Simulation summary

## YMnRuSi2 (I-4m2)
r²SCAN results
E_f: -0.84 eV atom⁻¹

## LaAg₂Ga₂ (I4/mmm)
r²SCAN results
average DOS within approximately ±0.2 eV of the Fermi level: 0.498 states/eV per atom

## MgBeO₂ (Pmn2₁)
r²SCAN results
cell volume per atom: 8.1 Å³/atom

## Co₂V₃W(PO₄)₆ (P1)
r2SCAN+U shifted to the HSE06 gap results
principal index of refraction at λ = 589 nm with vibration direction 29° from c: 1.90
index of refraction at 589 nm along a principal axis tilted 10° from a: 1.94
real part of the refractive index at 589 nm with the electric field 47° off the b axis: 2.03

## MgBrCl (P21/m)
r2SCAN+rVV10 shifted to the HSE06 gap results
static refractive index n(0): 1.77
high-frequency relative permittivity: 3.15
n(589 nm): 1.80
long-wavelength refractive-index anisotropy: 0.024
refractive-index anisotropy at 589 nm: 0.026
V-number: 43

## zincblende HgSe, hole carriers
r2SCAN + spin-orbit coupling results
remark: The undoped crystal's own electrons and holes change the coefficient by 10 μV/K or more up to 10¹⁹ per cm³ at 300 K, up to 10²⁰ at 600 K and up to 10²⁰ at 900 K, and the second set's often at heavier doping and lower temperature too. Those values, of which some even have their sign reversed, hang on the overlap, and on giving electrons and holes the same relaxation time. r2SCAN can close a real gap. HSE06 gives these bands no gap
maximum power factor per unit relaxation time (PF/τ) at 300 K: 8.7 ×10¹⁰ W/(m K² s)
maximum power factor per unit relaxation time (PF/τ) at 600 K: 30 ×10¹⁰ W/(m K² s)
maximum power factor per unit relaxation time (PF/τ) at 900 K: 56 ×10¹⁰ W/(m K² s)

## La₂Ni₂GeSi (P-6m2), substitutional Co on the Ni site (next to 3 Ge), 1 in 8
PBEsol+DMFT results
largest long-lived d-shell local moment in the paramagnetic state: 0.504 Bohr magnetons
largest instantaneous d-shell moment m_inst: 1.520 Bohr magnetons

## D1a MoNi₄
r2SCAN+rVV10 results
average DOS within approximately ±0.2 eV of the Fermi level: 0.973 states/eV per atom

## Y₂TeSe (P6₃/mmc)
r2SCAN+rVV10 results
imaginary part of the interband dielectric function at 0.5 eV: 59
imaginary part of the interband dielectric function at 0.75 eV: 44
imaginary part of the interband dielectric function at 1 eV: 31
imaginary part of the interband dielectric function at 1.25 eV: 16
imaginary part of the interband dielectric function at 1.5 eV: 13
imaginary part of the interband dielectric function at 2 eV: 12

## SrAgRu2O8 (C2/m)
r²SCAN results
product of resistivity and electron mean free path along the least favourable axis: 148 ×10⁻¹⁶ Ω m²
spin polarisation of the current: 100 %

## Rb₆HCl₂F₃ (C2/m)
r2SCAN+rVV10 results
average Bader volume of Rb: 27.8 Å^3
average Bader volume of H: 22.9 Å^3
average Bader volume of Cl: 36.1 Å^3
average Bader volume of F: 19.2 Å^3

## Ta₆NiRh(321) surface (Pm-3), no spin
r²SCAN results
work function: 4.04 eV

## CsNiBr3 (P63/mmc)
HSE06 results
net magnetic moment μ: 0.40 μB per atom

## Ti₃Pt (Pm-3n), +2% biaxial strain in the (111) plane, other dimensions held
r²SCAN results
frequency of the lowest Γ-point optical mode (negative values denote imaginary frequencies): 107.8 cm^-1

## YB₂C₂ (P4/mbm)
r²SCAN results
phonon free energy Fph(50 K): 110 meV atom⁻¹
phonon free energy Fph(100 K): 110 meV atom⁻¹
phonon free energy Fph(200 K): 104 meV atom⁻¹
phonon free energy Fph(298 K): 94 meV atom⁻¹
phonon free energy Fph(600 K): 36 meV atom⁻¹
phonon free energy Fph(1000 K): -90 meV atom⁻¹

## Sr3SiO (Pnma)
r2SCAN + spin-orbit coupling results
remark: The undoped crystal's own electrons and holes change the coefficient by 10 μV/K or more up to 10¹⁸ per cm³ at 600 K and up to 10¹⁹ at 900 K, and the second set's often at heavier doping and lower temperature too. Those values hang on the gap, and on giving electrons and holes the same relaxation time. r2SCAN usually makes a gap too narrow. HSE06 gives these bands a gap of 0.71 eV
intrinsic carrier concentration ni at T = 300 K: 3.5e+14 per cm³
intrinsic carrier concentration ni at T = 600 K: 1.9e+17 per cm³
intrinsic carrier concentration ni at T = 900 K: 2.3e+18 per cm³

## YCr0.5P0.5O4 (I4122), random alloy
HSE06 results
computed band gap Eg: 2.22 eV

## Sc₂Fe₃Co (P6₃/mmc)
r²SCAN results
cell volume per atom: 14.5 Å³/atom

## Cs2Gd2SeS3 (P3m1)
r2SCAN+rVV10 results
occupied Se 4p band centre relative to the VBM: -1.20 eV
number of electrons in occupied 3p states per S atom: 4.9
occupied S 3p band centre relative to the VBM: -1.61 eV

## Zr₄IrPd (P4/mcc)
r²SCAN results
computed band gap Eg: 0.00 eV

## 4H-SnS₂ (P6₃mc), substitutional Eu on the Sn site
r2SCAN+rVV10 with HSE06 band edges results
number of unpaired electrons in the +1 charge state: 4
number of unpaired electrons in the 0 charge state: 5
number of unpaired electrons in the -1 charge state: 6

## amorphous Ta74Hf26 oxide
r2SCAN+rVV10 results
remark: a learned potential made the glass; this method failed its lab check; its conductivities tend to be low
harmonic (Allen-Feldman) thermal conductivity at 100 K: 0.369 W/(m K)
harmonic (Allen-Feldman) thermal conductivity at 150 K: 0.498 W/(m K)
harmonic (Allen-Feldman) thermal conductivity at 200 K: 0.593 W/(m K)
harmonic (Allen-Feldman) thermal conductivity at 250 K: 0.665 W/(m K)
harmonic (Allen-Feldman) thermal conductivity at 400 K: 0.788 W/(m K)
harmonic (Allen-Feldman) thermal conductivity at 500 K: 0.829 W/(m K)

## YAgO₂ (P6₃/mmc)
r²SCAN results
fixed-lattice dE_VBM/dT at 300 K: 0.10 meV/K
shift of the valence band top due to zero-point vibrations in a fixed cell: 171 meV
VBM renormalization at 300 K without thermal expansion: 179 meV

## Mg₂ZnTe₃ (Cc)
HSE06 results
computed band gap Eg: 2.85 eV

## KMgAsO₄·6H₂O (Pmn2₁)
r2SCAN+rVV10 results
nearest-neighbour bond length d(H–O): 0.97 Å
nearest-neighbour bond length d(As–O): 1.69 Å
nearest-neighbour bond length d(Mg–O): 2.06 Å
nearest-neighbour bond length d(K–O): 2.80 Å

## ZrGe (Pnma)
r²SCAN results
remark: metallic, and in good metals electrons carry most of the heat
κe (Wiedemann–Franz, 300 K): 27 W/(m K)
bulk modulus divided by modulus of rigidity: 1.74
longitudinal sound velocity: 5.68 km/s
vt: 3.24 km/s
average sound velocity: 3.60 km/s
Debye temperature θD: 403 K
lower limit of lattice thermal conductivity: 0.96 W/(m K)

## hexagonal BN, H–H complex (Hᵢ–Hᵢ)
r²SCAN results
remark: H_i–H_i(+2) is lower with its parts further apart
metastable double donor level (+/2+) above Ev: 1.32 eV

## Ag₂MgGeS₄ (I-4), substitutional Sb on the Ge site, in the growth that favours it most
r2SCAN with HSE06 band edges results
formation energy in the +1 charge state with the Fermi level at the valence band maximum: -0.24 eV
formation energy in the 0 charge state with the Fermi level at the valence band maximum: 1.11 eV
formation energy in the -1 charge state with the Fermi level at the valence band maximum: 2.90 eV

## CdZnTeSe (I2₁2₁2₁), hole carriers
r2SCAN + spin-orbit coupling results
remark: The undoped crystal's own electrons and holes change the coefficient by 10 μV/K or more up to 10¹⁸ per cm³ at 900 K, and the second set's often at heavier doping and lower temperature too. Those values hang on the gap, and on giving electrons and holes the same relaxation time. r2SCAN usually makes a gap too narrow. HSE06 gives these bands a gap of 1.41 eV
thermoelectric power at 900 K and a carrier density of 1e+18 cm⁻³: 628 uV/K
thermoelectric power at 900 K and a carrier density of 1e+19 cm⁻³: 442 uV/K
thermoelectric power at 900 K and a carrier density of 1e+20 cm⁻³: 255 uV/K
thermoelectric power at 900 K and a carrier density of 1e+21 cm⁻³: 110 uV/K

## Mg₄Ni (I4/m)
r²SCAN results
spectral width of the hyperbolic regime: 0.00 eV
mean interband ε″ (800–2500 nm): 47

## CaSb2F8 (C2/m), (20-1) surface, ending in F over F, from the bulk band edges
HSE06 results
VBM depth below vacuum: 6.99 eV

## cubic CdSe(110) covered by AlSb(110)
r2SCAN+rVV10 results
remark: this method missed its lab check
conduction band lineup (AlSb measured from CdSe): 1.48 eV